Calculated properties

| formula | space group | functional | polar optical phonon (POP) fraction of intrinsic hole scattering at 600 K [%] | p-type power factor anisotropy at 600 K (AMSET, best-axis peak over worst-axis value at the same doping) | p-type PF_max (AMSET, best axis, 600 K) [μW/(cm K²)] | electrical conductivity σ computed with AMSET for 10¹⁹ cm⁻³ hole doping at 600 K [S/cm] | AMSET-calculated mobility at 600 K for a hole concentration of 10¹⁹ cm⁻³ [cm² V⁻¹ s⁻¹] |
|---|---|---|---|---|---|---|---|
| AgMg2GaTe4 | I-42m | AMSET without the carriers' screening of phonons (r2SCAN's bands fitted to HSE06's, with spin-orbit coupling) | 95 | 1.1 | 11.0 | 22 | 14 |
| LiInO2 | I41/amd | AMSET without the carriers' screening of phonons (r2SCAN's bands fitted to HSE06's, with spin-orbit coupling) | 98 | 2.8 | 8.0 | 4 | 3 |